## orthorhombic ordered Si0.5Ge0.5 in Imm2, no. 44
GFN1-xTB (tight binding) results
unit cell volume: 277.7 Å³
number of atoms in the cell: 12

## monoclinic VHCl4 in C2/c, no. 15
r²SCAN+U+rVV10 results
unit cell volume: 572.6 Å³
number of atoms in the cell: 24
volume per atom: 23.86 Å³

## orthorhombic CaPdAl4 in Cmcm, no. 63
r²SCAN results
unit cell volume: 447.9 Å³
number of atoms in the cell: 24

## BiSeBr in P63mc
PBEsol+D3 results
unit cell volume (6 atoms): 179.7 Å³
volume per atom: 29.95 Å³